First-principles data

InPd12Hf3 (P4/mmm) by r2SCAN -> energy above hull 0.0 meV/atom, cohesive energy 5.23 eV/atom, states at Fermi level 0.13 per eV per atom, unenhanced Sommerfeld coefficient 5.0 mJ/(mol K²), density 12.64 g/cm³, formation energy with spin-orbit coupling -0.809 eV/atom
ordered AlP0.8As0.2 (I-4m2) by PET-OMAD-S (machine-learned potential) -> lowest optical phonon at the zone centre (negative if imaginary) 81.34 cm⁻¹, mean linear thermal expansion coefficient at 300 K 2.331 10⁻⁶/K, mean Grüneisen parameter at 300 K 0.334, heat capacity at constant pressure at 300 K 42.08 J/(mol K), entropy at 298.15 K 47.38 J/(mol K)
Sr5Au2N2 (C2/m) by r²SCAN+rVV10 -> energy above hull 81 meV/atom, cohesive energy 3.67 eV/atom, states at Fermi level 0.30 per eV per atom, unenhanced Sommerfeld coefficient 6.48 mJ/(mol K²), density 5.47 g/cm³, formation energy with spin-orbit coupling -0.664 eV/atom
L10 martensite GaFeNi2 by r2SCAN -> energy above hull 24 meV/atom, cohesive energy 4.44 eV/atom, states at Fermi level 1.09 per eV per atom, unenhanced Sommerfeld coefficient 10.24 mJ/(mol K²), density 8.65 g/cm³
Nb3Ti (P4/nmm) by PBEsol+DMFT -> electronic heat capacity coefficient γ 18.948 mJ/(mol K²); vs experiment: Ti0.25Nb0.75 (alloy, Im-3m): Sommerfeld coefficient = 10.22 mJ/(mol K²) (normal state, low-temperature specific heat)
La4AsPSe2 (P2/m) by r²SCAN+rVV10 -> energy above hull 0.0 meV/atom, cohesive energy 5.73 eV/atom, states at Fermi level 0.40 per eV per atom, unenhanced Sommerfeld coefficient 7.52 mJ/(mol K²), density 6.00 g/cm³
Pt3TiHf (Cmcm) by PBEsol+DMFT -> electronic heat capacity coefficient γ 6.870 mJ/(mol K²)
Ag5Mg3 (P4/mmm) by r2SCAN -> energy above hull 13 meV/atom, cohesive energy 2.59 eV/atom, states at Fermi level 0.28 per eV per atom, unenhanced Sommerfeld coefficient 5.36 mJ/(mol K²), density 7.16 g/cm³
IrNiBaO6 (P312) by r²SCAN+U -> isochoric heat capacity (50 K) 33.3 J/(mol K), isochoric heat capacity (100 K) 69.3 J/(mol K), isochoric heat capacity (200 K) 129.6 J/(mol K), isochoric heat capacity (298 K) 167.4 J/(mol K), isochoric heat capacity (600 K) 207.0 J/(mol K), isochoric heat capacity (1000 K) 217.8 J/(mol K)
Ag4AuSn (Amm2) by r2SCAN -> energy above hull 66 meV/atom, cohesive energy 3.01 eV/atom, states at Fermi level 0.25 per eV per atom, unenhanced Sommerfeld coefficient 3.54 mJ/(mol K²), density 11.19 g/cm³, formation energy with spin-orbit coupling 0.022 eV/atom
AmAgRaSe3 (Cmcm) by r²SCAN+rVV10 -> energy above hull 0.0 meV/atom, cohesive energy 4.21 eV/atom, states at Fermi level 0.53 per eV per atom, unenhanced Sommerfeld coefficient 7.50 mJ/(mol K²), density 7.97 g/cm³, formation energy with spin-orbit coupling -1.634 eV/atom
Au3PdBa8 (R-3m) by r²SCAN+rVV10 -> energy above hull 16 meV/atom, cohesive energy 3.29 eV/atom, states at Fermi level 0.81 per eV per atom, unenhanced Sommerfeld coefficient 22.9 mJ/(mol K²), density 5.33 g/cm³, formation energy with spin-orbit coupling -0.483 eV/atom